HfIn₂MgN₄ in #10; PET-MAD-S 1.6 (machine-learned potential); unit cell volume 94.17 Å³; number of atoms in the cell 8
Np₃O₁₂PuRb₄ in #69; DFT-r2SCAN; unit cell volume 1293 Å³; number of formula units Z 4; volume per atom 16.16 Å³
rock-salt NaBr in Fm-3m; AM05; unit cell volume 218.9 Å³; number of formula units Z 4
RbAlO2 in Fd-3m; DFT-PBE; unit cell volume 534.3 Å³; number of atoms in the cell 32
K3Sb in P63/mmc; PET-OMAD-S (machine-learned potential); unit cell volume 333.3 Å³; number of atoms in the cell 8; volume per atom 41.66 Å³
FeO₆Sb₂Ti in #25; SevenNet-l3i5 (machine-learned potential) (remark: not the ground state); unit cell volume 145.6 Å³; number of atoms in the cell 10
As₄Gd₃IrNa₃ in #186; PBE+U; unit cell volume (Z = 2) 528.2 Å³
CuInY in #189; optB88-vdW; unit cell volume 190.6 Å³; number of atoms in the cell 9
N₃Y₂ in #164; PET-OMat-S (machine-learned potential) (remark: doubtful: it relaxed to a cell whose proportions differ from the given one's by over 8%); unit cell volume 72.09 Å³; number of atoms in the cell 5; volume per atom 14.42 Å³
Au₂COSn in #38; MACE-MPA-0 (machine-learned potential); unit cell volume 353.3 Å³; number of formula units Z 4; volume per atom 17.67 Å³
L10 CoNi in P4/mmm; DFT-r2SCAN; unit cell volume 21.26 Å³; number of formula units Z 1
Ag₃CoCu₂Sn₆ in #164; DFT-PBE; unit cell volume 259.8 Å³; number of atoms in the cell 12
Au2UI8 in P-1; r2SCAN+rVV10; unit cell volume 424.4 Å³; number of formula units Z 1; volume per atom 38.58 Å³
MgPb₂S₂Se in #139; PET-MAD-S 1.6 (machine-learned potential); unit cell volume 299.5 Å³; number of formula units Z 2
C₂Ge₅Si in #160; PET-MAD-S 1.6 (machine-learned potential); unit cell volume (hexagonal axes) 400.0 Å³; number of atoms in the cell 24
diamond-cubic germanium in #227; DFT (LDA); unit cell volume (8 atoms) 178.1 Å³
Hg₃O₄W in #15; r2SCAN+U; unit cell volume (32 atoms) 574.7 Å³
HfN₂Sr in #129; PET-OMat-S (machine-learned potential); unit cell volume 135.0 Å³; number of atoms in the cell 8
Al₂GeMgNa₄O₈ in #7; DFT-r2SCAN; unit cell volume (Z = 2) 409.3 Å³; volume per atom 12.79 Å³
Br₃CsGeI₃Rb in #5; DFT-PBE; unit cell volume (Z = 2) 718.4 Å³; volume per atom 39.91 Å³
Hf2Ti5Al13 in Pmm2; DFT-r2SCAN; unit cell volume 325.8 Å³; number of formula units Z 1
AuIn₃Sc₆ in #11; DFT-r2SCAN; unit cell volume (20 atoms) 446.0 Å³
Ga₆NP₅ in #156; PET-OMat-S (machine-learned potential); unit cell volume 232.1 Å³; number of formula units Z 1
AgAl₂Ba in #166; DFT-r2SCAN; unit cell volume (hexagonal axes, 12 atoms) 324.7 Å³; volume per atom 27.06 Å³
CuInS in #28; rVV10; unit cell volume 293.2 Å³; number of atoms in the cell 12
AgAl₃Na₂O₆ in #15; r2SCAN+D3(BJ); unit cell volume (48 atoms) 465.3 Å³
AuBa₂Se in #59; r2SCAN+rVV10; unit cell volume (Z = 2) 289.0 Å³
LaNi₂Rh₂Si in #65; DFT-r2SCAN; unit cell volume 184.3 Å³; number of atoms in the cell 12
CoPdPt₂ in #166; EAM (force field); unit cell volume (hexagonal axes, 12 atoms) 166.2 Å³; volume per atom 13.85 Å³
NiSnSbO6 in C2/c; r2SCAN+U; unit cell volume 414.0 Å³; number of formula units Z 4
BiCaFZn in #129; DFT (LDA); unit cell volume 157.0 Å³; number of atoms in the cell 8
In₂La in #74; r2SCAN+rVV10; unit cell volume 335.8 Å³; number of formula units Z 4